[DFT-r2SCAN] YPdGa [Pnma, #62]: reflectance (450 nm) = 41 %, reflectance (550 nm) = 51 %, reflectance (633 nm) = 61 %, reflectance (650 nm) = 62 %
[DFT-r2SCAN] EuMgCdAs2 [P3m1, #156]: reflectance (450 nm) = 40 %, reflectance (550 nm) = 33 %, reflectance (633 nm) = 30 %, reflectance (650 nm) = 30 %
[DFT-r2SCAN] Ta3AlB4 [Pmmm, #47]: reflectance (450 nm) = 54 %, reflectance (550 nm) = 52 %, reflectance (633 nm) = 51 %, reflectance (650 nm) = 50 %
[DFT-r2SCAN] La2YGaO [P4/mmm, #123]: reflectance (450 nm) = 54 %, reflectance (550 nm) = 56 %, reflectance (633 nm) = 63 %, reflectance (650 nm) = 64 %
[DFT-r2SCAN] Pd12PtIn3 [P4/mmm, #123]: reflectance (450 nm) = 61 %, reflectance (550 nm) = 61 %, reflectance (633 nm) = 62 %, reflectance (650 nm) = 64 %
[DFT-r2SCAN] MgFeP [P4/nmm]: reflectance (450 nm) = 45 %, reflectance (550 nm) = 44 %, reflectance (633 nm) = 45 %, reflectance (650 nm) = 45 %
[DFT-r2SCAN] Ni2RhSb [I-4m2]: reflectance (450 nm) = 49 %, reflectance (550 nm) = 58 %, reflectance (633 nm) = 61 %, reflectance (650 nm) = 62 %
[DFT-r2SCAN] CaY3Zn4 [P4/mmm, #123]: reflectance (450 nm) = 50 %, reflectance (550 nm) = 49 %, reflectance (633 nm) = 49 %, reflectance (650 nm) = 49 %
[DFT-r2SCAN] TiTa3N4 [Pm-3m, #221]: reflectance (450 nm) = 86 %, reflectance (550 nm) = 91 %, reflectance (633 nm) = 91 %, reflectance (650 nm) = 92 %
[DFT-r2SCAN] Ca2PtCuAl4 [Amm2, #38]: reflectance (450 nm) = 52 %, reflectance (550 nm) = 50 %, reflectance (633 nm) = 51 %, reflectance (650 nm) = 52 %
[DFT-r2SCAN] Ra2YbB6O12 [R-3, #148]: reflectance (450 nm) = 7 %, reflectance (550 nm) = 6 %, reflectance (633 nm) = 6 %, reflectance (650 nm) = 6 %
[DFT-r2SCAN] NbMnNiPt [Pmmm, #47]: reflectance (450 nm) = 61 %, reflectance (550 nm) = 60 %, reflectance (633 nm) = 60 %, reflectance (650 nm) = 61 %
[DFT-r2SCAN] Mg2Ag8Al [Immm, #71]: reflectance (450 nm) = 63 %, reflectance (550 nm) = 82 %, reflectance (633 nm) = 87 %, reflectance (650 nm) = 88 %
[DFT-r2SCAN] SrMgAl2Ge2 [P-3m1, #164]: reflectance (450 nm) = 61 %, reflectance (550 nm) = 60 %, reflectance (633 nm) = 57 %, reflectance (650 nm) = 56 %
[DFT-r2SCAN] Nb3Cu2N [P4_132, #213]: reflectance (450 nm) = 56 %, reflectance (550 nm) = 53 %, reflectance (633 nm) = 56 %, reflectance (650 nm) = 55 %
[DFT-r2SCAN] Hf3RhAu2Al3 [P-62m]: reflectance (450 nm) = 46 %, reflectance (550 nm) = 46 %, reflectance (633 nm) = 51 %, reflectance (650 nm) = 52 %
[DFT-r2SCAN] Ti3Ge [Pmmn, #59]: reflectance (450 nm) = 49 %, reflectance (550 nm) = 54 %, reflectance (633 nm) = 55 %, reflectance (650 nm) = 56 %
[DFT-r2SCAN] Ca2Cu4ZnGa3 [P-4m2, #115]: reflectance (450 nm) = 68 %, reflectance (550 nm) = 74 %, reflectance (633 nm) = 72 %, reflectance (650 nm) = 73 %
[r2SCAN+rVV10] Ta4SeS [P4mm]: reflectance (450 nm) = 44 %, reflectance (550 nm) = 46 %, reflectance (633 nm) = 56 %, reflectance (650 nm) = 58 %
[DFT-r2SCAN] Ag3ZnGa2 [Pmmn, #59]: reflectance (450 nm) = 73 %, reflectance (550 nm) = 75 %, reflectance (633 nm) = 78 %, reflectance (650 nm) = 77 %
[DFT-r2SCAN] Ti2Pt4Zn3 [C2/m, #12]: reflectance (450 nm) = 51 %, reflectance (550 nm) = 55 %, reflectance (633 nm) = 54 %, reflectance (650 nm) = 55 %
[DFT-r2SCAN] Zr6CuBi2 [P-62m, #189]: reflectance (450 nm) = 47 %, reflectance (550 nm) = 50 %, reflectance (633 nm) = 51 %, reflectance (650 nm) = 49 %
[DFT-r2SCAN] Rh2AuGe4 [R-3m, #166]: reflectance (450 nm) = 54 %, reflectance (550 nm) = 51 %, reflectance (633 nm) = 52 %, reflectance (650 nm) = 53 %
[DFT-r2SCAN] Ag3Zn2Ga [Cmcm]: reflectance (450 nm) = 79 %, reflectance (550 nm) = 78 %, reflectance (633 nm) = 79 %, reflectance (650 nm) = 79 %
[DFT-r2SCAN] Ta4Nb3Ni6 [R-3m, #166]: reflectance (450 nm) = 57 %, reflectance (550 nm) = 55 %, reflectance (633 nm) = 60 %, reflectance (650 nm) = 61 %
[DFT-r2SCAN] HfTaC [Pnma, #62]: reflectance (450 nm) = 43 %, reflectance (550 nm) = 47 %, reflectance (633 nm) = 48 %, reflectance (650 nm) = 48 %
[DFT-r2SCAN] Zr3Zn4Ga2 [C2/m, #12]: reflectance (450 nm) = 41 %, reflectance (550 nm) = 48 %, reflectance (633 nm) = 51 %, reflectance (650 nm) = 51 %
[DFT-r2SCAN] CaMg2Rh2 [P4/mbm, #127]: reflectance (450 nm) = 50 %, reflectance (550 nm) = 52 %, reflectance (633 nm) = 50 %, reflectance (650 nm) = 51 %
[r2SCAN+rVV10] ZrNbSe4 [C2/m, #12]: reflectance (450 nm) = 24 %, reflectance (550 nm) = 34 %, reflectance (633 nm) = 39 %, reflectance (650 nm) = 40 %
[DFT-r2SCAN] YbFe4Al8 [I4/mmm, #139]: reflectance (450 nm) = 47 %, reflectance (550 nm) = 47 %, reflectance (633 nm) = 49 %, reflectance (650 nm) = 49 %
[DFT-r2SCAN] TaZn2Ga [P4/mmm]: reflectance (450 nm) = 50 %, reflectance (550 nm) = 46 %, reflectance (633 nm) = 43 %, reflectance (650 nm) = 43 %